DFT results

Task: estimate the r²SCAN result for lithium hexafluorotitanate (P-31m).
Answer: cell volume 90.44 Å³ and number of atoms in the cell 9

Task: estimate the PBEsol result for WRe3B8 (Imm2).
Answer: unit cell volume 218.1 Å³, number of atoms in the cell 24 and volume per atom 9.089 Å³

Task: estimate the PBEsol result for As2 Au3 Ba6 P1 (Immm).
Answer: unit cell volume (24 atoms) 712.1 Å³

Task: estimate the vdW-DF3-opt1 result for Sr2PdGa3 (P-6m2).
Answer: unit cell volume (Z = 1) 145.8 Å³

Task: estimate the PET-MAD-S 1.6 (machine-learned potential) result for TaAs (I41md).
Answer: volume of the unit cell 138.6 Å³, number of formula units Z 4 and volume per atom 17.33 Å³

Task: estimate the MS-PBEl result for Ag1 Au1 Cu2 (P2/m).
Answer: cell volume 57.92 Å³ and number of atoms in the cell 4

Q: What does r2SCANh give for Al1 Bi7 Cd16 O48 Sb8 (R3)?
A: The cell volume (hexagonal axes) is 3214 Å³ and the number of formula units Z is 3.

Q: What does LDA give for Ge2 Si2 Ta1 V1 (Amm2)?
A: The unit cell volume is 170.6 Å³, the number of atoms in the cell is 12 and the volume per atom is 14.22 Å³.

Task: estimate the PET-OMAD-S (machine-learned potential) result for Al5 As2 P3 (Imm2).
Answer: cell volume 427.6 Å³ and number of formula units Z 2

Task: estimate the r²SCAN result for HfTi2C3 (I4/mmm).
Answer: volume of the conventional unit cell 132.0 Å³ and number of formula units Z 2

Task: estimate the r²SCAN result for B5 In1 P3 Sb3 (P3m1).
Answer: unit cell volume 206.0 Å³ and number of formula units Z 1

Task: estimate the MACE-MPA-0 (machine-learned potential) result for Al4 C2 Mn1 V3 Y2 (Fmmm) (remark: not the ground state).
Answer: unit cell volume (Z = 4) 743.1 Å³ and volume per atom 15.48 Å³

Q: What does PBEsol give for Hf1 Nb2 O8 Ti1 (Cmm2)?
A: The unit cell volume is 278.5 Å³ and the number of atoms in the cell is 24.

Q: What does PET-OMat-S (machine-learned potential) give for rock salt cadmium telluride (Fm-3m)?
A: The unit-cell volume (Z = 4) is 230.9 Å³.

Q: What does PET-OMat-S (machine-learned potential) give for Cl6 Cs4 Zn1 (Im-3m)?
A: The cell volume (Z = 2) is 955.7 Å³.

Q: What does PBEsol give for Mg1 S1 Te3 Zn3 (Pmm2)?
A: The unit cell volume is 212.9 Å³, the number of formula units Z is 1 and the volume per atom is 26.61 Å³.

Q: What does PET-MAD-S 1.6+D3(BJ) (machine-learned potential) give for zircon-type yttrium arsenate (I41/amd)?
A: The cell volume is 312.2 Å³ and the number of atoms in the cell is 24.

Q: What does r²SCAN give for γ-Nb4N3 (I4/mmm)?
A: The conventional cell volume is 166.4 Å³ and the number of atoms in the cell is 14.

Q: What does MACE-MPA-0+D3(BJ) (machine-learned potential) give for scandium aluminate (R32)?
A: The volume of the conventional unit cell (hexagonal axes) is 303.7 Å³, the number of atoms in the cell is 30 and the volume per atom is 10.12 Å³.

Q: What does r²SCAN give for Co1 P1 Sc2 (Amm2)?
A: The cell volume V (Z = 2) is 133.8 Å³.

Q: What does SevenNet-0 (machine-learned potential) give for B1 Ga1 N1 Sb1 (P3m1)?
A: The conventional cell volume is 64.38 Å³ and the number of formula units Z is 1.

Q: What does r²SCAN give for Ti2GeC MAX phase (P63/mmc)?
A: The cell volume V (Z = 2) is 106.4 Å³ and the volume per atom is 13.30 Å³.

Q: What does PET-OMat-S (machine-learned potential) give for C2 Nb1 Ta1 (I41/amd)?
A: The volume of the unit cell is 181.3 Å³, the number of formula units Z is 4 and the volume per atom is 11.33 Å³.

Q: What does r²SCAN give for Al1 Be1 Ga1 Ge1 N4 (Pc)?
A: The volume of the unit cell (Z = 2) is 160.5 Å³.

Q: What does r2SCAN+rVV10 give for PdAu5Ag4 (Cmmm)?
A: The unit cell volume (20 atoms) is 335.7 Å³.

Task: estimate the PET-OMAD-S (machine-learned potential) result for Au1 Bi1 Cs2 (Cmcm).
Answer: volume of the conventional unit cell 668.7 Å³, number of formula units Z 4 and volume per atom 41.79 Å³

Task: estimate the LDA result for Rb2 S4 Se1 Te1 (P1).
Answer: unit cell volume (8 atoms) 229.2 Å³

Task: estimate the MACE-MPA-0 (machine-learned potential) result for B2 C1 La1 (R-3m).
Answer: volume of the conventional unit cell (hexagonal axes, 36 atoms) 460.9 Å³

Q: What does MACE-MPA-0 (machine-learned potential) give for RhPd3Cu4 (I4/mmm)?
A: The unit cell volume is 219.2 Å³ and the number of atoms in the cell is 16.

Task: estimate the r²SCAN result for Ga1 Ho1 O3 (Pnma).
Answer: unit-cell volume 216.8 Å³ and number of atoms in the cell 20

Q: What does PBE give for InN (F-43m)?
A: The unit cell volume (Z = 4) is 128.1 Å³ and the volume per atom is 16.01 Å³.

Q: What does BEEF-vdW give for C5 Sn4 W1 (P3m1)?
A: The cell volume V is 159.0 Å³ and the number of atoms in the cell is 10.